First-principles data

Crystal & Space group & Case & Functional & Remark & Result & measured \\
\hline
Cu4O3 & I41/amd & - & r2SCAN & - & shear modulus μ 23.1 GPa; Young's modulus (Y) 65.6 GPa; Poisson's ratio (μ) 0.42; crystal density 6.06 g/cm3; bulk modulus (K) 132 GPa; A^U 4.0 & density 6.04 g/cm³ (paramelaconite, tetragonal) \\
C$_7$H$_3$F$_2$As & P2$_1$/m & at 2 GPa & rVV10 & - & harmonic mean of the directional hole effective masses 2.107 m_0 & - \\
Zr$_5$TaGe$_4$ & P4/m & +1% biaxial strain in the (001) plane & GAM & - & ΔE vs. the undeformed cell 2.799 meV/atom; average in-plane normal stress (+ tensile, − compressive) 2.500 GPa & - \\
BaSrSb$_2$O$_4$Cl$_2$ & Amm2 & - & GAM & - & bulk modulus B 41 GPa & - \\
Np2O2IBr & P4mm & - & r²SCAN+rVV10 & - & theoretical single-layer band gap 1.07 eV; theoretical lowest spin-allowed direct gap of the isolated layer 1.29 eV; theoretical monolayer bandgap with SOC 0.99 eV & - \\
Nd3Si2O8Cl & C2/c & at 600 K & r2SCAN & - & phonon frequency below which 50% of the heat is carried for a grain size of 100 nm 75 cm^-1; phonon frequency below which 90% of the heat is carried for a grain size of 100 nm 562 cm^-1 & - \\
MgAgInSn & Cm & - & r2SCAN & - & interband ε$_2$ at 0.5 eV 49; interband ε$_2$ at 0.75 eV 68; interband ε$_2$ at 1 eV 41; interband ε$_2$ at 1.25 eV 31; interband ε$_2$ at 1.5 eV 33; interband ε$_2$ at 2 eV 33 & - \\
Nb$_6$PtGe & Pm$\bar{3}$ & - & r2SCAN & - & C$_{abs}$/V of a small sphere in water (400–700 nm) 11 μm²/μm³; C$_{abs}$/V of a small sphere in water (700–1350 nm) 2.8 μm²/μm³ & - \\
Cs$_3$Rb(SeO$_3$)$_2$ & P$\bar{3}$m1 & - & r²SCAN+rVV10 & - & theoretical band gap E$_g$ 4.56 eV & - \\
Cu3PS4 & I-42m & - & r²SCAN + SOC & The undoped crystal's own electrons and holes change the coefficient by 10 μV/K or more up to 10¹⁸ per cm³ at 900 K, and the second set's often at heavier doping and lower temperature too. Those values hang on the gap, and on giving electrons and holes the same relaxation time. r2SCAN usually makes a gap too narrow. HSE06 gives these bands a gap of 2.11 eV & intrinsic carrier concentration at 600 K 1.2e+15 cm⁻³; intrinsic carrier concentration at 900 K 1.6e+17 cm⁻³ & - \\
KCrUO$_6$ & P2$_1$/c & - & r²SCAN+U & - & antiferromagnetic transition temperature 9.3 K; T$_{ord}$ (mean field) 51 K; Weiss constant θ 37 K & - \\
Zr$_5$InPb$_3$ & P6$_3$/mcm & mercury dopant on an indium site (Hg$_\text{In}$), 1 in 4 & LDA & doubtful: it includes the strain energy of another functional's geometry & substitution energy E$_{sub}$ -0.05 eV & - \\